YSc3B8 [P6/mmm] by MACE-MPA-0 (machine-learned potential) -> unit-cell volume 125.6 Å³, number of atoms in the cell 12
Ba2SrZr2PbO9 [P-3m1] by PBEsol -> unit-cell volume (Z = 1) 221.2 Å³
LiNaO2 [P4/mmm] by PBE -> unit-cell volume (4 atoms) 46.52 Å³
TiSnS2Se2 [Pm] by PBE+D3(BJ) -> unit-cell volume 131.4 Å³, number of atoms in the cell 6
InKH2O2 [C2] by PBEsol -> unit-cell volume (Z = 2) 165.3 Å³
Ba2SrMoO6 [R3] by r2SCAN -> unit-cell volume (hexagonal axes, 30 atoms) 501.9 Å³
Sn5C4O [R-3m] by SevenNet-l3i5 (machine-learned potential) -> unit-cell volume (hexagonal axes) 429.4 Å³, number of atoms in the cell 30
ScInTe2 [I4/mcm] by r²SCAN+rVV10 -> unit-cell volume (16 atoms) 521.0 Å³
La4Ti4SiGeO18 [Cm] by r²SCAN+D3(BJ)-ATM -> unit-cell volume 702.7 Å³, number of formula units Z 2, volume per atom 12.55 Å³
Nb2CAs MAX phase [P63/mmc] by PBEsol -> unit-cell volume 112.2 Å³, number of formula units Z 2, volume per atom 14.03 Å³
TiRe3S4Te4 [R3m] by r2SCAN -> unit-cell volume (hexagonal axes, 36 atoms) 808.3 Å³
FrKTiCl6 [F-43m] by r2SCAN -> unit-cell volume (Z = 4) 1066 Å³
Cs8Pb7SnO12 [Pm] by HSE06 -> unit-cell volume 814.8 Å³, number of atoms in the cell 28
Ba2YO3F [P4/nmm] by r²SCAN+D3(BJ) -> unit-cell volume 257.8 Å³, number of formula units Z 2
Li2ZnNb2O7 [I4/mmm] by r²SCAN+rVV10 -> unit-cell volume (Z = 2) 271.9 Å³, volume per atom 11.33 Å³
Co2FePtNi4Pd4 [P1] by PBEsol -> unit-cell volume 149.8 Å³, number of atoms in the cell 12